Computed values

SrPdF6 (Fm-3m) by HSE → Poisson's ratio (Voigt–Reuss–Hill average) 0.336
Ba3SrPo4 (Pm-3m) by GGA-PBEsol → Poisson's ratio (Voigt–Reuss–Hill average) 0.264, vL (polycrystal) 2.824 km/s, transverse acoustic velocity vT in polycrystalline form 1.598 km/s, θD from elastic constants 151.0 K
CdSc3O (Pm-3m, no. 221) by BLYP → Poisson's ratio (Voigt–Reuss–Hill average) 0.221, vL (polycrystal) 6.005 km/s, transverse acoustic velocity vT in polycrystalline form 3.596 km/s, θD from elastic constants 450.9 K
PbNbO3 (Pm-3m, no. 221) by LDA → Poisson's ratio (Voigt–Reuss–Hill average) 0.408